r²SCAN gives cinnabar-type HgTe a cell volume V (Z = 3) of 196.7 Å³.
r2SCAN+rVV10 gives Ti2HgSi2N5 [P-6m2] a cell volume V of 116.6 Å³ and a number of formula units Z of 1.
GGA-PBEsol predicts that Gd2SeTe [R-3m] has a cell volume V (hexagonal axes) of 316.4 Å³ and a number of formula units Z of 3.
MEAM (force field) gives CSi3 [P-6m2] a cell volume V (Z = 2) of 120.7 Å³ and a volume per atom of 15.08 Å³.
MACE-MPA-0 (machine-learned potential) predicts that TaNbP2 [Pc] has a cell volume V of 124.0 Å³ and a number of atoms in the cell of 8.
rev-vdW-DF2 predicts that hexagonal GeSb4Te7 [P-3m1] has a cell volume V (Z = 1) of 380.6 Å³ and a volume per atom of 31.72 Å³.
GGA-PBE predicts that Ni4Ge8Si [I4_1/a] has a cell volume V of 865.3 Å³, a number of formula units Z of 4 and a volume per atom of 16.64 Å³.
HSE predicts that AlCoMn2 [P4mm] (remark: doubtful: it relaxed to a cell whose proportions differ from the given one's by over 8%) has a cell volume V of 60.25 Å³ and a number of formula units Z of 1.